Computed values

HfSiS/SnSe2 monolayer junction
functional: r2SCAN+rVV10
unrelaxed work of adhesion: 0.265 J m-2
sheet-to-surface distance: 3.32 angstrom
WF of the contact: 4.75 eV
shift of the vacuum level caused by the 2D overlayer: 0.505 eV

TiTe2/PdSe2 monolayer junction
functional: r2SCAN+rVV10
unrelaxed work of adhesion: 0.277 J m-2
sheet-to-surface distance: 3.298 angstrom
WF of the contact: 5.013 eV
shift of the vacuum level caused by the 2D overlayer: 0.012 eV

Cd(0001)/PdSe2 monolayer junction
functional: r2SCAN+rVV10
unrelaxed work of adhesion: 0.509 J m-2
sheet-to-surface distance: 2.93 angstrom
WF of the contact: 3.89 eV
shift of the vacuum level caused by the 2D overlayer: 0.493 eV

Ir(100)/α-In2Se3 monolayer (tetrahedral In down) junction
functional: r2SCAN+rVV10
remark: the sheet didn't stay whole
unrelaxed work of adhesion: 2.545 J m-2
sheet-to-surface distance: 2.113 angstrom
WF of the contact: 5.741 eV
shift of the vacuum level caused by the 2D overlayer: -0.413 eV

PdBi2/GeS monolayer junction
functional: r2SCAN+rVV10
unrelaxed work of adhesion: 0.409 J m-2
sheet-to-surface distance: 3.273 angstrom
WF of the contact: 3.855 eV
shift of the vacuum level caused by the 2D overlayer: 0.237 eV

Au(110)/HfSe2 monolayer junction
functional: r2SCAN+rVV10
unrelaxed work of adhesion: 0.720 J m-2
sheet-to-surface distance: 2.51 angstrom
WF of the contact: 5.02 eV
shift of the vacuum level caused by the 2D overlayer: -0.129 eV

Ni(111)/SnSe monolayer junction
functional: r2SCAN+rVV10
remark: the sheet didn't stay whole
unrelaxed work of adhesion: 1.661 J m-2
sheet-to-surface distance: 2.224 angstrom
WF of the contact: 4.982 eV
shift of the vacuum level caused by the 2D overlayer: -0.850 eV

graphite/Bi2Se3 monolayer junction
functional: r2SCAN+rVV10
unrelaxed work of adhesion: 0.280 J m-2
WF of the contact: 4.32 eV
shift of the vacuum level caused by the 2D overlayer: 0.485 eV

ZrSiSe/InSe monolayer junction
functional: r2SCAN+rVV10
unrelaxed work of adhesion: 0.283 J m-2
sheet-to-surface distance: 3.24 angstrom
WF of the contact: 4.87 eV
shift of the vacuum level caused by the 2D overlayer: 0.0155 eV

monolayer HfSe2 on Co(0001)
functional: r2SCAN+rVV10
unrelaxed work of adhesion: 1.043 J m-2
sheet-to-surface distance: 2.318 angstrom
WF of the contact: 5.106 eV
shift of the vacuum level caused by the 2D overlayer: -0.307 eV

monolayer PtS2 on Pt(111)
functional: r2SCAN+rVV10
unrelaxed work of adhesion: 1.60 J m-2
sheet-to-surface distance: 2.18 angstrom
WF of the contact: 5.85 eV
shift of the vacuum level caused by the 2D overlayer: -0.438 eV

monolayer TiS3 on Au(111)
functional: r2SCAN+rVV10
unrelaxed work of adhesion: 0.651 J m-2
sheet-to-surface distance: 2.809 angstrom
WF of the contact: 5.279 eV
shift of the vacuum level caused by the 2D overlayer: -0.284 eV

RhTe2/MoSe2 monolayer junction
functional: r2SCAN+rVV10
unrelaxed work of adhesion: 0.330 J m-2
sheet-to-surface distance: 3.39 angstrom
WF of the contact: 5.18 eV
shift of the vacuum level caused by the 2D overlayer: -0.343 eV